DFT results

ZrTi5N6 [C2/m]
functional: r2SCAN
conventional cell volume: 238.8 Å³
number of atoms in the cell: 24
volume per atom: 9.950 Å³

AlIn3Ga2As6 [P1]
functional: r2SCAN
conventional cell volume: 305.8 Å³
number of formula units Z: 1

Mg4Se2I3Br [Cm]
functional: r2SCAN+D3(BJ)
conventional cell volume: 545.6 Å³
number of atoms in the cell: 20
volume per atom: 27.28 Å³

NaCl-type BaSe
functional: r2SCAN
conventional cell volume: 296.0 Å³
number of atoms in the cell: 8
volume per atom: 37.00 Å³